Simulation summary

| formula | space group | case | method | remark | result | measured |
|---|---|---|---|---|---|---|
| D03 LaMg3 (100) on top of tetragonal SrS2 (001) | - | - | r2SCAN+rVV10 | this method failed a lab check: work of separation | work of separation 2.56 J m⁻² | - |
| Nb2GaB | P63/mmc | - | r2SCAN | - | ΔE_f -0.54 eV atom⁻¹ | - |
| monoclinic ordered ZnSe0.6S0.2Te0.2 | Cm | +2% isotropic strain within the (001) plane | r2SCAN | - | wavenumber of the lowest-lying optical phonon at the Brillouin zone centre (negative if imaginary) 52.82 cm^-1; mean high-frequency relative permittivity 6.591; mean long-wavelength refractive index 2.567 | - |
| Li(H2SeO3)(HSeO3) | Pc | - | r2SCAN+D3 | - | ΔE_f -1.13 eV atom⁻¹ | formation enthalpy -1371.7 kJ/mol (single crystal, 298.15 K, solution calorimetry) |